[DFT-r2SCAN] AlB2-type VB2 (space group P6/mmm): volume of the conventional unit cell (Z = 1) = 23.26 Å³
[HSEsol] NaCuSnSe2 (space group P4/nmm): volume of the conventional unit cell (10 atoms) = 219.3 Å³, volume per atom = 21.93 Å³
[DFT-HSE06] InAl2N3 (space group Cmc21): volume of the conventional unit cell (Z = 4) = 283.2 Å³
[DFT-r2SCAN] Na2AsS3 (space group C2/m): volume of the conventional unit cell (24 atoms) = 570.2 Å³
[AM05] TaMoCS (space group P3m1): volume of the conventional unit cell = 50.02 Å³, number of formula units Z = 1
[r²SCAN+SOC] ZrNbMo (space group Imma): volume of the conventional unit cell = 230.1 Å³, number of formula units Z = 4
[DFT-HSE06] Ba6ZrO8 (space group Fm-3m): volume of the conventional unit cell (60 atoms) = 1241 Å³
[DFT (LDA)] Ta3AlC2 (space group P63/mmc): volume of the conventional unit cell (Z = 2) = 154.6 Å³
[DFT-r2SCAN] La3Ir2Ge4 (space group C2/m): volume of the conventional unit cell = 402.5 Å³, number of atoms in the cell = 18, volume per atom = 22.36 Å³
[r²SCAN+rVV10] C30H28N6NiO4S2 (space group P-1): volume of the conventional unit cell (Z = 1) = 675.2 Å³, volume per atom = 9.510 Å³
[r²SCAN+rVV10] ordered Ta0.25Nb0.75Ni (space group I4mm): volume of the conventional unit cell (16 atoms) = 227.7 Å³
[DFT-PBEsol] BeFeNiSi (space group F-43m): volume of the conventional unit cell (Z = 4) = 153.0 Å³